compound, space group, case, method, remark, result
Al₃ScN₄, No. 31, interstitial copper atom (Cuᵢ), "r²SCAN, against HSE06's band edges", -, donor ionisation energy (EC − ED) 0.92 eV; energy of the defect's acceptor level (E_VBM = 0) 4.43 eV; distance of the deepest charge transition level from the closer band edge 0.95 eV
zinc germanate, No. 91, -, r2SCAN, signs depend on the cell's orientation, piezoelectric coefficient d14 0.1 pC/N
Au₂AgMg, No. 139, -, PBEsol with spin–orbit coupling, -, intraband plasma frequency Ωp 8.1 eV; rms Fermi velocity 1.20 ×10⁶ m/s; electronic density of states N(EF) for both spin directions 0.30 per eV per atom; electron–phonon coupling constant λ 0.26; transport e-ph coupling strength (λtr) 0.27; median phonon energy weighted by α_tr²F(ω)/ω 8.8 meV
NiAs-type cobalt arsenide, -, -, r2SCAN, -, modulus of rigidity 85 GPa; elastic modulus 214 GPa
MgCuO₂, No. 141, -, r2SCAN, -, ΔEf -1.82 eV per atom
FrFeS₂O₈, No. 147, -, r²SCAN+U shifted to the HSE06 gap, -, n(0) 1.69; electronic contribution to the dielectric constant 2.84; n(589 nm) 1.73; optical anisotropy Δn in the long-wavelength limit 0.002; birefringence (λ = 589 nm) 0.004; Abbe number 21
Ag₂RbSbS₄, No. 154, structure from r2SCAN with the rVV10 vdW correction, GLLB-SC, -, calculated minimum direct energy gap 1.83 eV
B₅N₂P₂As, No. 44, -, r2SCAN, -, ρ_calc 3.811 g/cm³; mean NN distance 1.813 Å; lattice parameter a 3.003 Å; b lattice parameter 3.012 Å; lattice constant c 21.09 Å; avg. 1NN shell distance (B site) 1.818 Å
Rb₂SeCl₄Br₂, No. 139, -, r2SCAN, -, low-frequency dielectric constant 8.1
CoAgF₄(010), No. 65, film 10.9 angstroms in thickness, PBEsol+U, not the ground state, highest spin magnetic moment among all atomic sites 3.165 μB
YAsTe, Pnma, -, r²SCAN+rVV10, -, As–As nearest-neighbor distance 2.60 Å; Y–As nearest-neighbor distance 2.99 Å; Y–Te nearest-neighbor distance 3.11 Å
β-BaV₂P₄O₁₄, -, -, r²SCAN+U, -, mean on-site interatomic force constant (IFC) for Ba 74 N/m; mean on-site interatomic force constant (IFC) for V 341 N/m; mean on-site interatomic force constant (IFC) for P 1009 N/m; mean on-site interatomic force constant (IFC) for O 364 N/m